Calculated properties

Q: What does DFT (r2SCAN) give for a configurationally random alloy of Sr0.5Y0.5B6 (space group Pm-3m)?
A: The mean first-shell distance R for Y–B pairs is 3.03 Å and the mean first-shell distance R for Sr–B pairs is 3.05 Å.

Q: What does DFT (r2SCAN) give for a random alloy of Y0.738La0.262OF (space group P4/nmm)?
A: The mean first-shell distance R for Y–O pairs is 2.25 Å, the mean first-shell distance R for Y–F pairs is 2.52 Å, the mean first-shell distance R for La–O pairs is 2.36 Å and the mean first-shell distance R for La–F pairs is 2.59 Å.

Q: What does DFT (r2SCAN) give for a configurationally random alloy of Cu2Cd0.5Co0.5SnS4 (space group I-42m)?
A: The mean first-shell distance R for Cd–S pairs is 2.53 Å and the mean first-shell distance R for Co–S pairs is 2.30 Å.

Q: What does r2SCAN+rVV10 give for a configurationally random alloy of Ba0.509Pb0.491S (space group Fm-3m)?
A: The mean first-shell distance R for Pb–S pairs is 3.05 Å and the mean first-shell distance R for Ba–S pairs is 3.14 Å.

Q: What does r2SCAN+rVV10 give for a random alloy of Ge0.625Sn0.375S (space group Pnma)?
A: The mean first-shell distance R for Ge–S pairs is 2.43 Å and the mean first-shell distance R for Sn–S pairs is 2.64 Å.

Q: What does DFT (r2SCAN) give for a configurationally random alloy of SrN1.5O0.5 (space group I4/mmm)?
A: The mean nearest-neighbour O–O distance is 1.50 Å, the mean first-shell distance R for O–N pairs is 1.46 Å and the mean nearest-neighbour N–N distance is 1.21 Å.

Task: estimate the DFT (r2SCAN) result for a random alloy of Ir0.254Pt0.746 (space group Fm-3m).
Answer: mean nearest-neighbour Ir–Ir distance 2.73 Å, mean first-shell distance R for Ir–Pt pairs 2.76 Å and mean nearest-neighbour Pt–Pt distance 2.78 Å

Q: What does DFT (r2SCAN) give for a configurationally random alloy of MgSi0.625Ge0.375As2 (space group I-42d)?
A: The mean first-shell distance R for Ge–As pairs is 2.43 Å and the mean first-shell distance R for Si–As pairs is 2.36 Å.

Task: estimate the r2SCAN+U result for a configurationally random alloy of Sr2V0.25Sn0.75O4 (space group I4/mmm).
Answer: mean first-shell distance R for V–O pairs 1.95 Å and mean first-shell distance R for Sn–O pairs 2.05 Å

Q: What does r2SCAN+rVV10 give for a random alloy of As1.8Sb0.2Te3 (space group R-3m)?
A: The mean first-shell distance R for As–Te pairs is 2.93 Å and the mean first-shell distance R for Sb–Te pairs is 3.05 Å.

Q: What does r2SCAN+rVV10 give for a configurationally random alloy of Mg0.886Hg0.114Te (space group F-43m)?
A: The mean first-shell distance R for Hg–Te pairs is 2.84 Å and the mean first-shell distance R for Mg–Te pairs is 2.79 Å.